| formula | space group | system | theory | remark | result |
|---|---|---|---|---|---|
| Ti6C3P | #11 | - | r²SCAN | - | magnetic moment 0.00 μB per atom |
| In4NiPd2 | #166 | - | optB86b-vdW | doubtful: it includes the strain energy of another functional's geometry | E_form -0.23 eV/atom |
| Mg4NiSn | Immm | - | r²SCAN | - | second-order elastic constant C44 32.8 GPa; second-order elastic constant C55 4.5 GPa; second-order elastic constant C66 8.5 GPa |
| BiYO4 | #88 | hole transport | r²SCAN + spin-orbit coupling | The undoped crystal's own electrons and holes change the coefficient by 10 μV/K or more up to 10¹⁸ per cm³ at 900 K, and the second set's often at heavier doping and lower temperature too. Those values hang on the gap, and on giving electrons and holes the same relaxation time. r2SCAN usually makes a gap too narrow. HSE06 gives these bands a gap of 2.52 eV | Seebeck coefficient at room temperature and a carrier concentration of 1e+18 cm⁻³ 816 μV/K; Seebeck coefficient at room temperature and a carrier concentration of 1e+19 cm⁻³ 618 μV/K; Seebeck coefficient at room temperature and a carrier concentration of 1e+20 cm⁻³ 421 μV/K; Seebeck coefficient at room temperature and a carrier concentration of 1e+21 cm⁻³ 228 μV/K |
| TiZrN | #59 | Hf-on-Zr substitution (Hf_Zr), 25% Hf | r²SCAN+SOC | - | near-Fermi-level density of states (DOS, window half-width ≈ 0.4 eV) 0.647 states/eV per atom |
| AlB2-type yttrium disilicide | - | Ge-on-Si substitution (Ge_Si), 1 in 16 | r²SCAN | - | cell length a 4.095 Å; length of lattice vector c 3.983 Å; doped-site bond distance d_avg, averaged over the 3 nearest neighbours 2.431 Å; lattice volume change on a per-atom basis 0.772 % |
| Cu2Bi5Rb3S10 | #58 | - | r²SCAN+rVV10 shifted to the HSE06 gap | - | calculated onset–gap separation (E_onset − E_gap) 0.03 eV; direct absorption edge (α = 10 μm⁻¹) 3.02 eV; direct contribution to the absorption coefficient at 589 nm 0.70 per μm; η_max of an ideal 0.5 μm thick solar cell (direct transitions only) 21.7 % |
| Cs3La2NpSe6 | C2/m | - | r²SCAN+rVV10 | - | magnetic moment 0.00 μB per atom |
| NaHf12Ru10Bi4 | P4/mmm | - | r²SCAN | - | shear modulus μ 39 GPa; E 103 GPa |
| BiGa2Au3 | #59 | - | r²SCAN | - | second-order elastic constant C44 27.5 GPa; second-order elastic constant C55 14.4 GPa; second-order elastic constant C66 32.3 GPa |
| C19H18ClNO | P-1 | - | r²SCAN+rVV10 | - | n(N 2p) per atom summed over filled states 3.4; VBM-referenced center of mass of the occupied N 2p partial DOS -7.11 eV; n(Cl 3p) per atom summed over filled states 5.7; VBM-referenced center of mass of the occupied Cl 3p partial DOS -0.73 eV |
| ZnCaSr2N | #123 | - | r²SCAN+rVV10 | - | calculated band gap Eg 0.00 eV |
| GdNaP4O12 | #14 | - | r²SCAN | - | VBM offset between the two spin channels 0.00 eV; E_CBM(opposite spin) − E_CBM 1.26 eV |
| LaCu2O4 | C2/c | - | r²SCAN+U | - | E_form -1.87 eV/atom |
| Au2HPS4 | #1 | on the lattice of Ag2HPS4 | PBEsol | doubtful | ε(0) 12.0 |
| LaAuNiZn | R3m | - | PBEsol | without LO-TO splitting | ω_max(Γ) 208 cm^-1 |